Computed values

- trigonal SrSnTeO6 (No. 163): r²SCAN shifted to the HSE06 gap optical absorption edge at 1 μm⁻¹ (direct transitions only) 5.15 eV, calculated absorption onset relative to the band gap 0.54 eV, optical absorption edge at 10 μm⁻¹ (direct transitions only) 5.64 eV, coefficient of direct absorption for 589 nm light 0.00 per μm, limiting efficiency of a 0.5-micrometre-thick solar cell based on the direct absorption spectrum 0.0 %
- Ba3Ga2HfO8 (P-3m1): r²SCAN shifted to the HSE06 gap optical absorption edge at 1 μm⁻¹ (direct transitions only) 5.51 eV, calculated absorption onset relative to the band gap 0.09 eV, optical absorption edge at 10 μm⁻¹ (direct transitions only) 6.32 eV, coefficient of direct absorption for 589 nm light 0.00 per μm, limiting efficiency of a 0.5-micrometre-thick solar cell based on the direct absorption spectrum 0.0 %
- monoclinic RbH2PO4 (No. 14): r²SCAN shifted to the HSE06 gap optical absorption edge at 1 μm⁻¹ (direct transitions only) 8.33 eV, calculated absorption onset relative to the band gap 1.20 eV, optical absorption edge at 10 μm⁻¹ (direct transitions only) 9.06 eV, coefficient of direct absorption for 589 nm light 0.00 per μm, limiting efficiency of a 0.5-micrometre-thick solar cell based on the direct absorption spectrum 0.0 %
- monoclinic BaS4O13 (No. 15): r²SCAN shifted to the HSE06 gap optical absorption edge at 1 μm⁻¹ (direct transitions only) 7.68 eV, calculated absorption onset relative to the band gap 0.64 eV, optical absorption edge at 10 μm⁻¹ (direct transitions only) 8.30 eV, coefficient of direct absorption for 589 nm light 0.00 per μm, limiting efficiency of a 0.5-micrometre-thick solar cell based on the direct absorption spectrum 0.0 %
- CaMgS2 (P4/mmm): r²SCAN shifted to the HSE06 gap optical absorption edge at 1 μm⁻¹ (direct transitions only) 3.34 eV, calculated absorption onset relative to the band gap 0.20 eV, optical absorption edge at 10 μm⁻¹ (direct transitions only) 4.54 eV, coefficient of direct absorption for 589 nm light 0.00 per μm, limiting efficiency of a 0.5-micrometre-thick solar cell based on the direct absorption spectrum 1.8 %
- OsO4 (I-42m): r²SCAN+rVV10 shifted to the HSE06 gap optical absorption edge at 1 μm⁻¹ (direct transitions only) 4.77 eV, calculated absorption onset relative to the band gap 0.25 eV, optical absorption edge at 10 μm⁻¹ (direct transitions only) 4.89 eV, coefficient of direct absorption for 589 nm light 0.00 per μm, limiting efficiency of a 0.5-micrometre-thick solar cell based on the direct absorption spectrum 0.0 %
- monoclinic Cd(NH3)2F2 (No. 12): r²SCAN+rVV10 shifted to the HSE06 gap optical absorption edge at 1 μm⁻¹ (direct transitions only) 6.39 eV, calculated absorption onset relative to the band gap 1.09 eV, optical absorption edge at 10 μm⁻¹ (direct transitions only) 7.29 eV, coefficient of direct absorption for 589 nm light 0.00 per μm, limiting efficiency of a 0.5-micrometre-thick solar cell based on the direct absorption spectrum 0.0 %
- orthorhombic GdY2SbO7 (No. 63): r²SCAN shifted to the HSE06 gap optical absorption edge at 1 μm⁻¹ (direct transitions only) 5.27 eV, calculated absorption onset relative to the band gap 0.39 eV, optical absorption edge at 10 μm⁻¹ (direct transitions only) 5.84 eV, coefficient of direct absorption for 589 nm light 0.00 per μm, limiting efficiency of a 0.5-micrometre-thick solar cell based on the direct absorption spectrum 0.0 %